[an index that was given by hand] Sc4Sb3S in Cmmm, gap: HSE06, wavelength: 248, period: 100, width: 30, height: 150 (remark: with an index that was given by hand): extinction ratio of the wire-grid polariser at a wavelength of 248 nm = 24.5 dB, WGP transmittance at 248 nm = 48 %, thin-film refractive index (n) at λ = 248 nm = 1.55, optical constant k of the film at 248 nm = 2.47
[r²SCAN+U] Ca₂CoTiO₆ in P2₁/c, no. 14: theoretical energy band gap = 1.45 eV
[r²SCAN] ZnMo3N6 in R3m: shear modulus G = 158 GPa, Young's modulus E = 405 GPa
[SevenNet-l3i5 (machine-learned potential)] Ta₅Mn in Cmmm, no. 65, (001) in-plane biaxial strain of -4.5%: E(ε) − E(0) = 32.70 meV per atom, half-trace of the in-plane stress tensor (compression negative) = -5.785 GPa
[r²SCAN] YNbN₂ in Pnma, no. 62: NN Nb–N separation = 2.05 Å, NN Y–N separation = 2.43 Å
[AM05] Mn2PtNi6 in C2/m: DOS within ~0.2 eV of E_F = 1.450 states/eV per atom, spin polarisation in the vicinity of the Fermi level = -21.04 %, largest single-site spin moment (m_max) = 3.288 μB
[LDA] Ta₃WO₆ in R3, no. 146: theoretical energy band gap = 0.00 eV
[LDA] Pd₄CuNiIn₆ in I4/mmm, no. 139 (remark: doubtful: it includes the strain energy of another functional's geometry): formation energy per atom = -0.36 eV per atom
[r²SCAN+rVV10] CoNi₂Ge in P4/mmm, no. 123 (remark: doubtful): formation energy per atom = -0.13 eV per atom
[r²SCAN+rVV10] Bi₁₂ZnO₂₀ sillenite: volumetric mass density = 9.57 g/cm3, decomposition energy (negative if stable) = 52 meV per atom, cohesive energy E_c = 3.99 eV per atom, DOS(E_F) = 0.53 per eV per atom
[r²SCAN] Ge₇Si₂₅ in P1, no. 1: stiffness coefficient c45 = 13.4 GPa, stiffness coefficient c46 = 0.0 GPa, stiffness coefficient c56 = 0.0 GPa
[r²SCAN] La4O4TeS in P-3m1, (01-13) surface: surface energy = 0.69 J/m^2
[r²SCAN with HSE06 band edges] Ru₂B₃/ZnTe(001) (remark: this method failed its lab check): n-SBH = 1.30 eV, p-SBH = 0.66 eV
[PET-MAD-S 1.6 (machine-learned potential)] LaCuSe in P4/nmm: formation energy per atom = -0.83 eV per atom
[r²SCAN+rVV10] kagome CoSn(0001)/tetragonal SmSF(001) interface: minimum interfacial distance = 2.12 Å, interface dipole potential step ΔV = -0.30 eV
[LDA] BaCdAsF in P4/nmm, no. 129, +0.75% [001] uniaxial strain: theoretical energy band gap = 1.00 eV
[r²SCAN+rVV10] stannite-type Cu₂CdSnTe₄: stiffness coefficient c11 = 68.0 GPa, stiffness coefficient c12 = 43.2 GPa, stiffness coefficient c13 = 43.4 GPa, stiffness coefficient c33 = 69.4 GPa, stiffness coefficient c44 = 27.6 GPa, stiffness coefficient c66 = 29.1 GPa
[r²SCAN] SrCaMgAl in F-43m: formation energy per atom = -0.12 eV per atom
[r²SCAN] Al₀.₉₃₃Ru₀.₀₆₇As in F4̄3m, no. 216, disordered solid solution: ⟨d_NN(Al–As)⟩ = 2.46 Å, ⟨d_NN(Ru–As)⟩ = 2.38 Å
[MACE-MPA-0 (machine-learned potential)] NbRuCu4 in F-43m: bulk modulus B = 193 GPa
[r²SCAN] T2-MgAl2C2 in P-3m1: avg. Bader vol. (Mg) = 5.3 Å³, avg. Bader vol. (Al) = 4.2 Å³, avg. Bader vol. (C) = 21.6 Å³
[r²SCAN+rVV10] BaSrPtGe in R3m, no. 160 (remark: metallic, and in good metals electrons carry most of the heat): charge-carrier thermal conductivity LσT at room temperature calculated with r²SCAN = 10 W/m·K, Pugh ratio (K/G) = 2.60, longitudinal sound velocity v_L = 2.47 km/s, v_t = 1.24 km/s, Debye velocity = 1.39 km/s, characteristic Debye temperature Θ = 126 K, amorphous limit of the lattice thermal conductivity = 0.25 W/m·K
[r²SCAN] CsK₂Cu₃As₂ in R3̄m, no. 166: ε(0) = 10.9
[r²SCAN] BaBiTeO₆ in P312, no. 149: formation energy per atom = -1.61 eV per atom
[r²SCAN+rVV10] C₁₄H₇Cl₂FN₂O₃ in P1̄, no. 2: occupation n_2p per N atom = 3.4, occupied N 2p band centre relative to the VBM = -4.83 eV, occupation n_3p per Cl atom = 5.0, occupied Cl 3p band centre relative to the VBM = -3.23 eV, occupation n_2p per F atom = 5.2, occupied F 2p band centre relative to the VBM = -6.33 eV
[r²SCAN+rVV10] La3SeS3 in R-3: ε_2 at 3 eV excluding the intraband (Drude) term = 2.1, ε_2 at 5 eV excluding the intraband (Drude) term = 8.1
[GGA-PBEsol] Ba₄AsTe₃ in Pm3̄m, no. 221, cell parameters taken from Ba₄AsSe₃: DOS within ~0.2 eV of E_F = 0.520 states/eV per atom, isotropic shear modulus μ (Hill approximation) = 18.10 GPa, Hill-averaged Young's modulus = 49.18 GPa, elastic modulus C11 = 138.5 GPa, elastic modulus C12 = 17.38 GPa, elastic modulus C44 = 5.52 GPa
[HSE06+SOC] PbSnTe₂ in R3m, no. 160, p-type conduction: S (600 K, doping 1e+19 cm⁻³) = 125 uV/K, S (600 K, doping 1e+20 cm⁻³) = 158 uV/K, S (600 K, doping 1e+21 cm⁻³) = 49 uV/K
[r²SCAN] W₂NI₈ in P1̄, no. 2: mean atomic spin moment of tungsten including its induced spin density = 0.50 μB
[r²SCAN+rVV10 with HSE06 band edges] P-3m1 MgCl2(0001) on P42/mnm SnO2(100): valence band lineup (film measured from the substrate) = 0.0309 eV, conduction band lineup (film measured from the substrate) = 4.18 eV
[B3PW91] K2NiF4-type Ca2SiO4 in I4/mmm, +4.5% shear strain between [001] and [100]: theoretical energy band gap = 6.42 eV
[HSE] Rb₅HBr₃F in Cm, no. 8 (remark: without LO-TO splitting): top zone-centre optical mode = 523 cm⁻¹